Calculated properties

orthorhombic Ag2ZnIn [Fmmm, no. 69] by DFT-r2SCAN → conventional cell volume (16 atoms) 284.9 Å³
rhombohedral RbBrF2 [R-3m, no. 166] by PBEsol+D3 → conventional cell volume (hexagonal axes, Z = 3) 313.8 Å³
tetragonal W2Al [I4/mcm, no. 140] by DFT-r2SCAN → conventional cell volume 183.2 Å³, number of atoms in the cell 12
trigonal SrBi2O6 [P-31m, no. 162] by DFT-PBE → conventional cell volume 149.4 Å³, number of formula units Z 1
trigonal sodium hexafluorostannate(IV) (Na2SnF6) [P-31m, no. 162] by PET-OMat-S+D3(BJ) (machine-learned potential) → conventional cell volume (9 atoms) 125.2 Å³
In2GaAlN4 [P3m1] by DFT-PBEsol → conventional cell volume 104.9 Å³, number of formula units Z 1
BaVSn2F8 [P-1] by DFT-r2SCAN → conventional cell volume 195.5 Å³, number of formula units Z 1
tetragonal Y2BC2 [I4/mmm, no. 139] by DFT-PBEsol → conventional cell volume (10 atoms) 140.4 Å³
Al4NP3 [Amm2] by PET-MAD-S 1.6 (machine-learned potential) → conventional cell volume (Z = 2) 281.8 Å³, volume per atom 17.61 Å³
trigonal LiHgB2C2 [P-3m1, no. 164] by PBE+D4 → conventional cell volume (6 atoms) 62.05 Å³
tetragonal ZrTiAg [P4/mmm, no. 123] by optB86b-vdW → conventional cell volume 113.3 Å³, number of formula units Z 2
hexagonal Zr2TiCl6 [P63/m, no. 176] by r²SCAN+U+rVV10 → conventional cell volume 380.9 Å³, number of formula units Z 2, volume per atom 21.16 Å³
Sr2MgWO6 [P4/mbm] by PET-MAD-S 1.6 (machine-learned potential) → conventional cell volume 253.5 Å³, number of formula units Z 2
hexagonal Sc3Ni2Cu3 [P-62m, no. 189] by DFT-r2SCAN → conventional cell volume 124.4 Å³, number of atoms in the cell 8
SrAgIn [P-62m] by DFT-r2SCAN → conventional cell volume 244.6 Å³, number of atoms in the cell 9
rhombohedral Ba2AgO2I [R-3m, no. 166] by PET-OMAD-S (machine-learned potential) → conventional cell volume (hexagonal axes) 504.7 Å³, number of formula units Z 3, volume per atom 28.04 Å³
cubic calcium fluoride hydride (CaHF) [F-43m, no. 216] by PET-OMat-S (machine-learned potential) → conventional cell volume 165.0 Å³, number of formula units Z 4
tetragonal NbRuN [P4/nmm, no. 129] by DFT-HSE06 → conventional cell volume (6 atoms) 70.50 Å³
tetragonal IrPd3Cu4 [P4/mmm, no. 123] by DFT-r2SCAN → conventional cell volume 105.5 Å³, number of atoms in the cell 8
Zr4AlCdC2 [P-6m2] by DFT-PBEsol → conventional cell volume 139.4 Å³, number of atoms in the cell 8, volume per atom 17.43 Å³
triclinic Na2Au2Ba2TeSe3 [P1, no. 1] by PET-OMat-S (machine-learned potential) → conventional cell volume 324.2 Å³, number of formula units Z 1
orthorhombic Cu4S3Br [Pmn21, no. 31] by DFT-r2SCAN → conventional cell volume 297.8 Å³, number of formula units Z 2, volume per atom 18.61 Å³
tetragonal LaPtGe2As [I4mm, no. 107] by SevenNet-l3i5 (machine-learned potential) (remark: doubtful: it relaxed to a cell whose proportions differ from the given one's by over 8%) → conventional cell volume (10 atoms) 213.7 Å³
TiNiO3 [R3c] by DFT-PBEsol (remark: not the ground state) → conventional cell volume (hexagonal axes) 294.4 Å³, number of atoms in the cell 30
Pb2ScTaS6 [Pmna] by PET-OMAD-S (machine-learned potential) → conventional cell volume (Z = 2) 443.4 Å³
hexagonal TiAg2 [P6/mmm, no. 191] by DFT-r2SCAN → conventional cell volume (3 atoms) 50.80 Å³, volume per atom 16.93 Å³
tetragonal ordered Hf0.8Ti0.2Rh [P4/mmm, no. 123] by DFT-r2SCAN → conventional cell volume 167.2 Å³, number of atoms in the cell 10
SrAgIn2 [R3m] by r²SCAN+SOC → conventional cell volume (hexagonal axes, Z = 3) 344.0 Å³
Ti4FePt5 [P4/mmm] by DFT-r2SCAN → conventional cell volume (10 atoms) 154.0 Å³
orthorhombic MnFeNi2 [Pmmm, no. 47] by DFT-PBE → conventional cell volume 47.40 Å³, number of formula units Z 1
ScAu2O4 [I41/a] by DFT-PBEsol → conventional cell volume (Z = 4) 326.4 Å³, volume per atom 11.66 Å³
Ga2ScB3N6 [P3m1] by DFT-PBE → conventional cell volume (12 atoms) 110.2 Å³